First-principles data

Compound; Symmetry; Theory; Result
orthorhombic Y3O2(SeO3)2Cl; Pnma, #62; r²SCAN; "square root of the per-axis mean-square displacement (MSD) of Y at 0 K 0.037 angstrom; square root of the per-axis mean-square displacement (MSD) of Se at 0 K 0.039 angstrom; square root of the per-axis mean-square displacement (MSD) of Cl at 0 K 0.057 angstrom; square root of the per-axis mean-square displacement (MSD) of O at 0 K 0.061 angstrom"
orthorhombic HfZrGa; Fmmm, #69; r²SCAN; "square root of the per-axis mean-square displacement (MSD) of Hf at 0 K 0.032 angstrom; square root of the per-axis mean-square displacement (MSD) of Zr at 0 K 0.037 angstrom; square root of the per-axis mean-square displacement (MSD) of Ga at 0 K 0.039 angstrom"
Ba2GeSe2S2; P21/m; r²SCAN+rVV10; "square root of the per-axis mean-square displacement (MSD) of Ba at 0 K 0.042 angstrom; square root of the per-axis mean-square displacement (MSD) of Ge at 0 K 0.042 angstrom; square root of the per-axis mean-square displacement (MSD) of Se at 0 K 0.050 angstrom; square root of the per-axis mean-square displacement (MSD) of S at 0 K 0.055 angstrom"
orthorhombic CaMgPt; Pnma, #62; r²SCAN; "square root of the per-axis mean-square displacement (MSD) of Ca at 0 K 0.053 angstrom; square root of the per-axis mean-square displacement (MSD) of Mg at 0 K 0.058 angstrom; square root of the per-axis mean-square displacement (MSD) of Pt at 0 K 0.035 angstrom"
tetragonal EuRu2As2; I4/mmm, #139; r²SCAN; "square root of the per-axis mean-square displacement (MSD) of Eu at 0 K 0.038 angstrom; square root of the per-axis mean-square displacement (MSD) of Ru at 0 K 0.036 angstrom; square root of the per-axis mean-square displacement (MSD) of As at 0 K 0.038 angstrom"
orthorhombic YGe3; Cmcm, #63; r²SCAN; "square root of the per-axis mean-square displacement (MSD) of Y at 0 K 0.037 angstrom; square root of the per-axis mean-square displacement (MSD) of Ge at 0 K 0.044 angstrom"
Ni3Mo2O8(TeO3); C2/m; r²SCAN+U; "square root of the per-axis mean-square displacement (MSD) of Ni at 0 K 0.040 angstrom; square root of the per-axis mean-square displacement (MSD) of Mo at 0 K 0.032 angstrom; square root of the per-axis mean-square displacement (MSD) of Te at 0 K 0.033 angstrom; square root of the per-axis mean-square displacement (MSD) of O at 0 K 0.057 angstrom"
ScI3; R-3; r²SCAN+rVV10; "square root of the per-axis mean-square displacement (MSD) of Sc at 0 K 0.052 angstrom; square root of the per-axis mean-square displacement (MSD) of I at 0 K 0.046 angstrom"